Simulation summary

| crystal | symmetry | method | result | observed |
|---|---|---|---|---|
| Be2 C2 Mo1 | No. 194 | DFT-PBE | density 5.63 g/cm³; energy above competing phases -4 meV/atom; cohesive energy 6.09 eV/atom; states at Fermi level 0.11 per eV per atom | - |
| Cu1 Lu2 P1 S2 | No. 160 | DFT-r2SCAN | density 7.05 g/cm³; energy above competing phases 86 meV/atom; cohesive energy 5.27 eV/atom | - |
| K4CrAgAs2 | Pmma | r²SCAN+rVV10 | density 3.30 g/cm³; energy above competing phases 57 meV/atom; cohesive energy 2.47 eV/atom | - |
| scheelite RbIO4 | - | DFT-PBE | density 3.69 g/cm³; cohesive energy 3.11 eV/atom | density 3.918 g/cm³ (289 K) |
| Ac4 Pd1 Tl12 | No. 229 | DFT-r2SCAN | density 11.48 g/cm³; energy above competing phases 6 meV/atom; cohesive energy 2.93 eV/atom; states at Fermi level 0.42 per eV per atom | - |
| F6 Pb1 Th1 | No. 187 | r²SCAN+rVV10 | density 8.21 g/cm³; energy above competing phases 36 meV/atom; cohesive energy 5.58 eV/atom | - |
| LiMn2GeN | P4/mmm | DFT-r2SCAN | density 5.60 g/cm³; energy above competing phases -37 meV/atom; cohesive energy 3.82 eV/atom; states at Fermi level 0.34 per eV per atom | - |
| C1 Cl1 N1 | No. 59 | r²SCAN+D4 | density 1.72 g/cm³; energy above competing phases 455 meV/atom | - |
| As1 Br1 Sr2 | No. 166 | DFT-r2SCAN | density 4.12 g/cm³; energy above competing phases -39 meV/atom | - |
| In1 O4 Sb1 | No. 13 | r²SCAN+rVV10 | density 6.95 g/cm³; cohesive energy 4.59 eV/atom | In1 O4 Sb1 (tetragonal, P42/mnm): density 6.89 g/cm³ (calculated from lattice parameters) |
| Na1 O3 Rb1 Se1 | No. 186 | DFT-PBE | density 3.63 g/cm³; energy above competing phases 31 meV/atom; cohesive energy 3.73 eV/atom | - |
| Dy1 I1 S1 | No. 166 | DFT-PBE | density 5.15 g/cm³; energy above competing phases 28 meV/atom | Dy1 I1 S1 (hexagonal): density 5.23 g/cm³ (X-ray density) |
| Be1 K1 P1 | No. 194 | DFT-PBE | density 2.08 g/cm³; energy above competing phases -76 meV/atom; cohesive energy 3.14 eV/atom | - |
| Ba2 Co2 O5 | No. 46 | r²SCAN+U | density 5.83 g/cm³; states at Fermi level 0.19 per eV per atom | - |
| Rb2ZnBr4 | P21/m | r²SCAN+rVV10 | density 3.89 g/cm³; energy above competing phases -14 meV/atom; cohesive energy 2.95 eV/atom | - |
| Ni2Mo5Se13 | P-6m2 | DFT-r2SCAN | density 6.43 g/cm³; energy above competing phases 39 meV/atom; cohesive energy 4.13 eV/atom; states at Fermi level 0.13 per eV per atom | - |
| alpha-LiAlO2 | R-3m | DFT-PBEsol | density 3.399 g/cm³; mean distance to the nearest neighbour 1.962 Å; lattice constant a 2.804 Å; lattice constant c 14.19 Å; mean distance from the Al site to its 6 nearest neighbours 1.916 Å | density 3.401 g/cm³ (α), a = 2.799, c = 14.18 Å (α) |
| PaOs2 | I-42d | DFT-r2SCAN | density 18.98 g/cm³; energy above competing phases 9 meV/atom; cohesive energy 7.86 eV/atom; states at Fermi level 1.13 per eV per atom | - |
| Li2 Nb1 Sc1 Sn2 | No. 164 | DFT-r2SCAN | density 5.81 g/cm³; energy above competing phases 118 meV/atom; cohesive energy 3.72 eV/atom; states at Fermi level 0.17 per eV per atom | - |
| B6 Mg1 Nb1 Ti1 | No. 187 | DFT-r2SCAN | density 4.72 g/cm³; cohesive energy 6.26 eV/atom; states at Fermi level 0.22 per eV per atom | - |
| Ag1 Cd1 Li1 O2 | No. 12 | r²SCAN+rVV10 | density 6.77 g/cm³; energy above competing phases 72 meV/atom; cohesive energy 3.50 eV/atom | - |
| Cs1 S8 W4 | No. 187 | r²SCAN+rVV10 | density 5.91 g/cm³; energy above competing phases 41 meV/atom; cohesive energy 5.46 eV/atom; states at Fermi level 0.26 per eV per atom | - |
| Ca3 O12 Os2 Tc2 | No. 1 | DFT-r2SCAN | density 6.57 g/cm³; energy above competing phases 21 meV/atom; cohesive energy 5.69 eV/atom | - |
| O2 Sr1 Zn1 | No. 152 | DFT-r2SCAN | density 5.06 g/cm³; energy above competing phases 27 meV/atom; cohesive energy 4.53 eV/atom | - |
| O4 Ti1 V2 | No. 227 | r²SCAN+U | density 4.59 g/cm³; energy above competing phases -3 meV/atom | - |
| beta-SrBr2 | No. 225 | r²SCAN+rVV10 | density 4.14 g/cm³; energy above competing phases 19 meV/atom; cohesive energy 4.04 eV/atom | SrBr2 (P4/n): density 4216 kg/m³ (297 K), cohesive energy 264.7 kcal/mol, or 3.826 eV per atom |
| Ca1 Li2 O7 Ta2 | No. 139 | DFT-r2SCAN | density 6.27 g/cm³; energy above competing phases 31 meV/atom; cohesive energy 6.44 eV/atom | - |
| Cr1 Eu1 O3 | No. 221 | DFT-PBE | density 7.45 g/cm³; energy above competing phases 27 meV/atom; cohesive energy 5.58 eV/atom; states at Fermi level 1.33 per eV per atom | Cr1 Eu1 O3 (perovskite, Pnma): density 7.604 g/cm³ (from unit-cell volume) |
| NaThFeH5 | Imm2 | DFT-r2SCAN | density 6.34 g/cm³; energy above competing phases 54 meV/atom; cohesive energy 3.28 eV/atom | - |
| Cr1 Re2 Ti1 | No. 225 | DFT-PBE | density 13.86 g/cm³; energy above competing phases 30 meV/atom; cohesive energy 6.47 eV/atom; states at Fermi level 0.63 per eV per atom | - |
| Si1 U1 | No. 62 | DFT-PBE | density 11.27 g/cm³; energy above competing phases 145 meV/atom; cohesive energy 5.63 eV/atom; states at Fermi level 1.66 per eV per atom | density 10.4 g/cm³ (orthorhombic, theoretical density) |
| Cr1 H6 Na1 Ta1 | No. 216 | DFT-PBE | density 6.62 g/cm³; energy above competing phases 55 meV/atom; cohesive energy 3.02 eV/atom | - |